Simulation summary

Task: estimate the r2SCAN result for Ti6Pd5Al (Immm, no. 71).
Answer: 3d orbital population per Ti atom (occupied states) 2.9, DOS-weighted average of E − EF over occupied Ti 3d states -1.71 eV, 4d orbital population per Pd atom (occupied states) 9.2, DOS-weighted average of E − EF over occupied Pd 4d states -3.83 eV, 3p orbital population per Al atom (occupied states) 2.6 and DOS-weighted average of E − EF over occupied Al 3p states -2.90 eV